As₂Ca₂Cd in Cmc2₁
functional: r2SCAN+rVV10
elastic tensor component C44: 28.0 GPa
elastic tensor component C55: 38.4 GPa
elastic tensor component C66: 39.8 GPa

C₂STeY₄ in P-6m2
functional: r²SCAN
elastic tensor component C11: 180 GPa
elastic tensor component C12: 54.8 GPa
elastic tensor component C13: 56.3 GPa
elastic tensor component C33: 206 GPa
elastic tensor component C44: 67.9 GPa

NiPt₄Sc₅ in P4/mmm
functional: r²SCAN
elastic tensor component C11: 190 GPa
elastic tensor component C12: 119 GPa
elastic tensor component C13: 119 GPa
elastic tensor component C33: 193 GPa
elastic tensor component C44: 52.7 GPa
elastic tensor component C66: 55.0 GPa

C₁₆H₁₀Cl₄O₆Zn in P-1
functional: r2SCAN+rVV10
elastic tensor component C44: 7.1 GPa
elastic tensor component C55: 8.0 GPa
elastic tensor component C66: 6.1 GPa
elastic tensor component C14: -1.5 GPa
elastic tensor component C15: -3.1 GPa
elastic tensor component C16: -0.6 GPa

Zr3IrC in Cmcm
functional: r²SCAN
elastic tensor component C11: 247 GPa
elastic tensor component C12: 141 GPa
elastic tensor component C13: 114 GPa
elastic tensor component C22: 258 GPa
elastic tensor component C23: 119 GPa
elastic tensor component C33: 261 GPa

Pd8SbAs2 in C2/m
functional: r²SCAN
elastic tensor component C46: 4.5 GPa

O₄TaTi in Pc
functional: r2SCAN+U
elastic tensor component C46: 18.4 GPa

As₄Ba₂Pd₃Sc in P-4m2
functional: r²SCAN
elastic tensor component C11: 132 GPa
elastic tensor component C12: 49.1 GPa
elastic tensor component C13: 52.9 GPa
elastic tensor component C33: 97.0 GPa
elastic tensor component C44: 45.2 GPa
elastic tensor component C66: 27.4 GPa

TaW in Cm
functional: r²SCAN
elastic tensor component C46: -0.5 GPa

La₂Rh₂Zn₃ in C2/m
functional: r²SCAN
elastic tensor component C46: -7.8 GPa

AgAl₃Y in I4mm
functional: r²SCAN
elastic tensor component C11: 135 GPa
elastic tensor component C12: 62.1 GPa
elastic tensor component C13: 67.3 GPa
elastic tensor component C33: 136 GPa
elastic tensor component C44: 54.7 GPa
elastic tensor component C66: 60.8 GPa

Au3Cd in Pm-3m
functional: r²SCAN
elastic tensor component C11: 144 GPa
elastic tensor component C12: 126 GPa
elastic tensor component C44: 24.1 GPa

Zr4C2ON in P2/m
functional: r²SCAN
elastic tensor component C11: 434 GPa
elastic tensor component C12: 123 GPa
elastic tensor component C13: 136 GPa
elastic tensor component C22: 446 GPa
elastic tensor component C23: 135 GPa
elastic tensor component C33: 401 GPa

C₁₁H₁₅N₃O₅ in P-1
functional: r2SCAN+rVV10
elastic tensor component C11: 33.8 GPa
elastic tensor component C12: 12.4 GPa
elastic tensor component C13: 9.7 GPa
elastic tensor component C22: 20.5 GPa
elastic tensor component C23: 10.0 GPa
elastic tensor component C33: 40.6 GPa

Br₂FTl in C2/m
functional: r2SCAN+rVV10
remark: elastically unstable
elastic tensor component C11: 28.6 GPa
elastic tensor component C12: 20.8 GPa
elastic tensor component C13: 3.3 GPa
elastic tensor component C22: 39.7 GPa
elastic tensor component C23: 8.0 GPa
elastic tensor component C33: 13.0 GPa

Al₄BaMn in Pmma
functional: r²SCAN
elastic tensor component C44: 30.0 GPa
elastic tensor component C55: 31.8 GPa
elastic tensor component C66: 57.8 GPa

AgIn in Pmmn
functional: r²SCAN
elastic tensor component C11: 95.4 GPa
elastic tensor component C12: 48.6 GPa
elastic tensor component C13: 51.3 GPa
elastic tensor component C22: 82.9 GPa
elastic tensor component C23: 58.5 GPa
elastic tensor component C33: 120 GPa

As₅N₂Sr₁₂ in C2/m
functional: r2SCAN+rVV10
elastic tensor component C11: 62.9 GPa
elastic tensor component C12: 22.5 GPa
elastic tensor component C13: 25.0 GPa
elastic tensor component C22: 67.3 GPa
elastic tensor component C23: 19.8 GPa
elastic tensor component C33: 64.8 GPa

Ca₂InMg₃Pt₂ in Cm
functional: r²SCAN
elastic tensor component C46: 2.8 GPa

La₃Rh₂Zn₄ in C2/m
functional: r²SCAN
elastic tensor component C11: 83.9 GPa
elastic tensor component C12: 70.4 GPa
elastic tensor component C13: 47.8 GPa
elastic tensor component C22: 105 GPa
elastic tensor component C23: 70.6 GPa
elastic tensor component C33: 83.4 GPa

La₅RuSn₂ in Pbam
functional: r²SCAN
elastic tensor component C11: 59.4 GPa
elastic tensor component C12: 33.2 GPa
elastic tensor component C13: 37.1 GPa
elastic tensor component C22: 87.7 GPa
elastic tensor component C23: 37.8 GPa
elastic tensor component C33: 88.1 GPa

Rh₂Y₂Zr in Immm
functional: r²SCAN
elastic tensor component C11: 135 GPa
elastic tensor component C12: 132 GPa
elastic tensor component C13: 74.3 GPa
elastic tensor component C22: 149 GPa
elastic tensor component C23: 58.0 GPa
elastic tensor component C33: 130 GPa

B₂Ir₂Sm in Fddd
functional: r²SCAN
elastic tensor component C44: 42.5 GPa
elastic tensor component C55: 104 GPa
elastic tensor component C66: 68.1 GPa

O₈SnV₃ in Cm
functional: r2SCAN+U and HSE06
elastic tensor component C11: 278 GPa
elastic tensor component C12: 103 GPa
elastic tensor component C13: 101 GPa
elastic tensor component C22: 304 GPa
elastic tensor component C23: 97.8 GPa
elastic tensor component C33: 296 GPa